Simulation summary

Ga2Hf5N3 (R-3m) by DFT (PBEsol) → unit cell volume (hexagonal axes) 430.8 Å³, number of formula units Z 3, volume per atom 14.36 Å³
Nb8Al (C2/m) by SevenNet-0 (machine-learned potential) → unit cell volume 324.4 Å³, number of atoms in the cell 18
ScNb$_2$Al (P4/mmm) by PET-OMat-S (machine-learned potential) → unit cell volume (4 atoms) 74.42 Å³
Cd$_2$LaRh (Cmcm) by PET-OMAD-S (machine-learned potential) (remark: doubtful: it relaxed to a cell whose proportions differ from the given one's by over 8%) → unit cell volume (Z = 4) 349.7 Å³
Cs$_2$TiTeO$_6$ (Fm$\bar{3}$m) by DFT (r2SCAN) → unit cell volume (40 atoms) 542.0 Å³
Hf4Ni4BiSb3 (P21/m) by r²SCAN+D3(BJ) → unit cell volume (24 atoms) 498.5 Å³
BaSbO3 (C2/m) by DFT (r2SCAN) → unit cell volume 304.2 Å³, number of atoms in the cell 20
Li$_2$TaNbO$_6$ (R3) by DFT (PBEsol) → unit cell volume (hexagonal axes) 315.2 Å³, number of formula units Z 3
HgF (I4/mmm) by r²SCAN+D4 → unit cell volume (8 atoms) 145.2 Å³, volume per atom 18.15 Å³
orthorhombic ruthenium diboride by DFT (r2SCAN) → unit cell volume (Z = 2) 53.78 Å³
Fe$_3$CoPt$_2$Ni$_2$ (Pmmm) by PET-OMat-S (machine-learned potential) → unit cell volume (8 atoms) 100.2 Å³
Ga4TeSe3 (Cm) by HSE06+D3 → unit cell volume 859.6 Å³, number of formula units Z 4
Zr$_2$N$_2$BrI (Pmm2) by HSE06+D3 → unit cell volume 139.8 Å³, number of formula units Z 1, volume per atom 23.31 Å³
Ag2Sn2Se3 (R-3m) by DFT (PBE) → unit cell volume (hexagonal axes, 21 atoms) 533.4 Å³
Mg$_2$Lu$_3$In (P$\bar{3}$m1) by r²SCAN+D3(BJ)-ATM → unit cell volume (6 atoms) 148.1 Å³, volume per atom 24.68 Å³
SiP (P63/mmc) by hybrid DFT (HSE06) → unit cell volume 181.5 Å³, number of formula units Z 4
NbTaSi (I4/mmm) by DFT (PBEsol) → unit cell volume (12 atoms) 196.7 Å³
Cd$_2$ScGe (P4/mmm) by MS0 → unit cell volume 79.07 Å³, number of formula units Z 1
PdAu$_2$Cu$_9$ (P$\bar{3}$m1) by DFT (PBEsol) → unit cell volume (12 atoms) 151.1 Å³
Cd$_3$HgS$_3$Se (Amm2) by Stillinger-Weber (force field) → unit cell volume 409.3 Å³, number of atoms in the cell 16
BaZn (R$\bar{3}$m) by MACE-MPA-0 (machine-learned potential) → unit cell volume (hexagonal axes, 12 atoms) 488.8 Å³
VCo2Al (Fm-3m) by DFT (r2SCAN) → unit cell volume (Z = 4) 188.6 Å³
LaIrBr (P$\bar{3}$m1) by DFT (r2SCAN) → unit cell volume (6 atoms) 180.1 Å³
MnCoFe2Pd6Ni6 (I4mm) by PET-OMat-S (machine-learned potential) → unit cell volume (32 atoms) 412.4 Å³
Ti$_4$TaCo$_3$ (P4/mmm) by DFT (PBEsol) → unit cell volume 109.7 Å³, number of formula units Z 1
LaYBC$_2$ (I4mm) by DFT (r2SCAN) → unit cell volume (10 atoms) 159.4 Å³
LaCu$_3$O$_2$(CO$_3$) (P$\bar{1}$) by r²SCAN+rVV10 → unit cell volume (Z = 8) 1021 Å³, volume per atom 12.76 Å³
Nd$_5$SnTe$_5$ (C2/m) by r²SCAN+rVV10 → unit cell volume (Z = 2) 759.9 Å³
Ti2AlN (P63/mmc) by BEEF-vdW → unit cell volume (Z = 2) 105.7 Å³, volume per atom 13.21 Å³
Cs$_2$Ge$_2$Cl$_3$Br$_3$ (Cm) by SevenNet-0 (machine-learned potential) → unit cell volume 751.0 Å³, number of formula units Z 2, volume per atom 37.55 Å³
Tl$_2$Bi$_2$Te$_3$Se (Cm) by DFT (PBEsol) → unit cell volume 519.0 Å³, number of formula units Z 2, volume per atom 32.43 Å³
Na2CdS2 (P21/c) by DFT (r2SCAN) → unit cell volume (Z = 4) 467.2 Å³